{"compound": "In₂Ni₂Eu", "space_group": "C2/m", "method": "HSE06", "near-Fermi-level density of states (DOS, window half-width ≈ 0.2 eV) [states/eV per atom]": 0.426, "spin polarization around the Fermi energy [%]": 5.14, "modulus of rigidity (Hill average) [GPa]": 25.52, "E_VRH [GPa]": 67.32, "largest local spin magnetic moment μ_spin [Bohr magnetons]": 6.927, "Voigt-Reuss-Hill Poisson ratio ν_VRH": 0.319}
{"compound": "MnCsCl₃", "space_group": "R3m", "system": "Cu dopant on a Mn site (site 2 of 3), site fraction 1/6", "method": "HSE06", "calculated max. energy gap near EF [eV]": 3.829, "calculated energy of the lowest unoccupied state relative to the highest occupied state [eV]": 0.000, "net spin magnetisation per cell [Bohr magnetons]": 5.999, "largest local spin magnetic moment μ_spin [Bohr magnetons]": 4.533}
{"compound": "Zn₂WZr₅", "space_group": "I4/mmm", "system": "-3% (110) biaxial strain", "method": "r²SCAN", "unit cell dimension a [Å]": 4.940, "unit-cell parameter c [Å]": 12.73, "crystallographic density Dx [g/cc]": 8.266, "mean nearest-neighbour (NN) spacing [Å]": 2.922, "shortest Zn–neighbor distance in the first coordination shell [Å]": 2.911, "maximum first-shell bond length around zinc [Å]": 3.635}
{"compound": "half-Heusler RuVSb", "system": "T/K = 600", "method": "r²SCAN", "third-order force as a percentage of the second-order force for classical thermal displacements": 20, "100 × τ_4ph⁻¹/τ_total⁻¹ for heat-carrying modes": 12, "percentage of κ_lat carried by phonon coherences": 2}
{"compound": "Mg3Ta2O8", "space_group": "C2/c", "system": "(001) surface, ending in Mg over O, from the bulk band edges", "method": "r²SCAN", "surface EA [eV]": 2.64}
{"compound": "Sn₄SbTeSe₂", "space_group": "P2/m", "method": "r2SCAN+rVV10", "remark": "metallic, and in good metals electrons carry most of the heat", "K/μ": 2.27, "compressional wave velocity [km/s]": 3.64, "transverse elastic wave velocity vt [km/s]": 1.92, "average sound speed v_avg [km/s]": 2.15, "characteristic Debye temperature Θ [K]": 210, "minimum lattice thermal conductivity [W m-1 K-1]": 0.45}
{"compound": "Al₄PtThGe₂", "space_group": "R3̄m", "method": "r²SCAN", "electronic density of states N(EF) with SO coupling [per eV per atom]": 0.29}
{"compound": "Ru₆HfP₄", "space_group": "P6̄m2", "system": "(213̄1) surface", "method": "r²SCAN", "specific surface energy [J/m^2]": 2.20}
{"compound": "ordered Co₅Si₀.₅Ge₀.₅", "space_group": "Imm2", "method": "PBEsol", "remark": "doubtful: it relaxed to a cell whose proportions differ from the given one's by over 8%", "calculated E_gap [eV]": 0.00}
{"compound": "BiBa₄I₅", "space_group": "Immm", "system": "neutral vacant I site (6-fold site), cell size N_atoms = 30", "method": "r²SCAN", "net spin magnetisation per cell [Bohr magnetons]": 1, "largest local spin magnetic moment μ_spin [Bohr magnetons]": 0.082}
{"compound": "Li₂RbP", "space_group": "Pmmn", "method": "r2SCAN shifted to the HSE06 gap", "refractive index along the a axis at 589 nm": 2.45, "real part of the refractive index for E ∥ b at 589 nm": 2.73, "index of refraction along c at a wavelength of 589 nm": 2.72}
{"compound": "Cu₅CdAs₂S₆Se₂", "space_group": "P1", "system": "two dopants in close proximity", "method": "PBEsol", "remark": "doubtful: the reference from which the result counts may be unsound", "pair association energy (negative favors association) [eV]": 0.037}
{"compound": "CoBPO₆H₂", "space_group": "P3₁21", "method": "r2SCAN+U", "K/μ": 2.16, "compressional wave velocity [km/s]": 7.14, "transverse elastic wave velocity vt [km/s]": 3.82, "average sound speed v_avg [km/s]": 4.27, "characteristic Debye temperature Θ [K]": 604, "minimum lattice thermal conductivity [W m-1 K-1]": 1.9}
{"compound": "AlCd₂AgTe₄", "space_group": "I4̄2m", "system": "(001) plane strained biaxially by +3%, remaining dimensions unchanged", "method": "HSE06", "lowest q = 0 optical phonon frequency ν_opt (minus sign if imaginary) [cm-1]": 38.37}
{"compound": "L12 Pd₃Yb", "method": "r²SCAN", "volume-normalised absorption cross-section of a small spherical particle in water over 400–700 nm [μm²/μm³]": 12, "volume-normalised absorption cross-section of a small spherical particle in water over 700–1350 nm [μm²/μm³]": 7.8}
{"compound": "Ni₂PdFe", "space_group": "P4/mmm", "method": "r²SCAN", "net spin moment [μB per atom]": 1.28}